Calculated properties

According to r2SCAN meta-GGA, BaAgI2Br (#5) has a volume of 39.4 Å³ per atom. According to r2SCAN meta-GGA, CoFeAlSe4 (P4122) has an energy above hull of 49 meV/atom, a cohesive energy of 3.85 eV/atom and a density of 5.53 g/cm³.